Calculated properties

compound  space group  system  theory  remark  result  experiment
SrPd2Sn3  C2/m  -  DFT (r2SCAN)  -  plasma frequency 3.22 eV; rms Fermi velocity 5.33 ×10⁵ m/s; resistivity times mean free path 26.9 ×10⁻¹⁶ Ω m²; lowest plasma frequency 2.75 eV; highest plasma frequency 3.90 eV; resistivity times mean free path along best axis 19.1 ×10⁻¹⁶ Ω m²  -
Ge10 Ir4 Tm5  #127  -  DFT (r2SCAN)  -  states at the Fermi level 0.33 per eV per atom  -
Cu2HgI3Cl  Cm  -  hybrid DFT (HSE06)  -  theoretical least direct gap 1.47 eV; theoretical band gap with spin-orbit coupling 1.31 eV; theoretical least direct gap with spin-orbit coupling 1.31 eV  -
Al2 Co1 Cr1 Pt2 Ti2  #115  -  TM  doubtful  magnetic moment 0.12 μB/atom  -
Sr2MnHfO6  I4/m  -  r²SCAN+U  -  distance to the next valence band of its spin 0.00 eV  -
Bi1 Cu3 O4  #223  chlorine incorporated on the oxygen sublattice (Cl_O), on 1 of 16 sublattice sites  HISS  -  density of states within about 0.4 eV of the Fermi level 0.291 states/eV per atom  -
chalcopyrite CdSnP2  I-42d  -  r²SCAN+rVV10  -  energy above hull 0.0 meV/atom; cohesive energy 3.14 eV/atom; density 4.82 g/cm³; formation energy with spin-orbit coupling -0.162 eV/atom  density 4.853 g/cm³ (chalcopyrite, X-ray), formation enthalpy -89.8 kJ/mol
Al4 K1 Na3 Se6  #12  -  r²SCAN+rVV10  -  nearest neighbours (Al–Se) 2.44 Å; nearest neighbours (Na–Se) 2.90 Å; nearest neighbours (K–Se) 3.34 Å  -
Cl2 La2 Si1  #164  -  r²SCAN+rVV10  -  field gradient Vzz (Cl) -0.79 ×10²¹ V/m²; field gradient's asymmetry (Cl) 0.00; quadrupole coupling size (Cl) 1.57 MHz; highest NQR line (Cl) 0.784 MHz  -
Y3GaO6  Cmc21  -  DFT (r2SCAN)  -  elastic constant (C11) 267 GPa; elastic constant (C12) 80.5 GPa; elastic constant (C13) 92.9 GPa; elastic constant (C22) 251 GPa; elastic constant (C23) 92.1 GPa; elastic constant (C33) 314 GPa  -
O6 Ra2 Te1 Zn1  #225  -  DFT (r2SCAN)  -  volume 14.2 Å³/atom  -
Al1 B1 O3  #63  temperature: 300  Boltzmann equation in r²SCAN  -  mean lattice thermal conductivity in r2SCAN at 300 K 35.6 W/(m K); lattice thermal conductivity in its worst direction at 300 K by the Boltzmann equation in r2SCAN 26.64 W/(m K); ratio of the best direction's lattice thermal conductivity to the worst's at 300 K by the Boltzmann equation in r2SCAN 1.88; mean width of the phonons, as a share of their frequency, at 300 K by the Boltzmann equation in r2SCAN 0.77 %; share of the lattice thermal conductivity that is tunnelling between modes at 300 K by the Boltzmann equation in r2SCAN 0.79 %  -